First-principles data

VS2 [P6_3mc]; HSE06+D3(BJ); calculated bandgap energy: 0.0 eV